Computed values

Ti-Mn-Rh compound TiMnRh2 [#47]
functional: MS0
net moment: 0.00 μB/atom

Ba3FeSn2O9 [P-3m1]
functional: r2SCAN+U
net moment: 0.27 μB/atom

Ca4MgPdSi2 [I4/mcm]
functional: r2SCAN
net moment: 0.00 μB/atom

lanthanum manganese scandium oxide LaMn3Sc4O12 [#204]
functional: r2SCAN+U
net moment: 0.00 μB/atom

Mo2Ni3Si Laves phase
functional: r2SCAN
remark: the magnetic order is undecided
net moment: 0.00 μB/atom

cesium sodium plutonium oxide Cs2NaPu3O12 [#166]
functional: r2SCAN
net moment: 0.06 μB/atom

Hf-V-Ru compound HfV4Ru5 [#123]
functional: r2SCAN
net moment: 0.00 μB/atom

HfFeS2 [P-31m]
functional: rSCAN
remark: not the ground state
net moment: 0.61 μB/atom

C15 TaCo2 [Fd-3m]
functional: r2SCANh
net moment: 1.11 μB/atom

BaBOF3 [#14]
functional: rev-vdW-DF2
net moment: 0.00 μB/atom

ZrTi2C2 [R-3m]
functional: r2SCAN
net moment: 0.00 μB/atom

Sm-Au-Ga compound SmAuGa [#62]
functional: r2SCAN
remark: 4f moments left out
net moment: 0.00 μB/atom

scandium platinum phosphide ScPtP [#62]
functional: r2SCAN
net moment: 0.00 μB/atom

barium ruthenium indium oxide Ba2RuInO6 [#225], +1% (111) biaxial strain
functional: PBEsol
remark: not the ground state
net moment: 0.30 μB/atom

Co2Te3O8 [C2/c]
functional: r2SCAN+U
net moment: 0.00 μB/atom

cobalt ruthenium nickel silicide CoRuNi2Si2 [#31]
functional: PBEsol+SOC
net moment: 0.18 μB/atom

TlBa6Lu2Ta3O18 [#87]
functional: HSEsol
net moment: 0.00 μB/atom

actinium zinc iron oxide Ac3ZnFe2O9 [#164]
functional: r2SCAN+U
net moment: 0.60 μB/atom

PbInNpCl6 [P-31c]
functional: r2SCAN+rVV10
net moment: 0.44 μB/atom

tantalum nickel silicide TaNi12Si3 [#229]
functional: PBEsol
net moment: 0.00 μB/atom

Mn2HgS2Te [#119]
functional: PBEsol+SOC
remark: not the ground state
net moment: 1.62 μB/atom

potassium indium plutonium chloride K2InPuCl8 [#10]
functional: r2SCAN+rVV10
net moment: 0.42 μB/atom

Ru-Ni-Cu compound RuNi2Cu5 [#12]
functional: WC
net moment: 0.19 μB/atom

Ti3Nb2Sb [P3c1]
functional: r2SCAN
net moment: 0.00 μB/atom

Ir-Fe-Co-Ni compound IrFe2Co2Ni [#3], (1,1) superlattice
functional: TASK
net moment: 1.80 μB/atom

MnFe2Ni [I4/mmm], +1% biaxial strain in the (001) plane
functional: r2SCAN
remark: doubtful: it relaxed to a cell whose proportions differ from the given one's by over 8%
net moment: 2.44 μB/atom

trimanganese silicide [#82]
functional: r2SCAN
net moment: 0.00 μB/atom

zinc cobalt aluminum oxide Zn3CoAl8O16 [#115]
functional: r2SCAN+U
net moment: 0.00 μB/atom

Co-Pd compound Co4Pd [#166], (10-11) surface plane, 6.6-Å-thick slab
functional: PBEsol
net moment: 1.50 μB/atom

Ba7Ge3N2 [#65]
functional: r2SCAN
net moment: 0.00 μB/atom

yttrium telluride Y2Te7 [#63]
functional: rev-vdW-DF2
net moment: 0.00 μB/atom

wurtz-stannite copper cadmium tin sulphide
functional: r2SCAN+rVV10
net moment: 0.00 μB/atom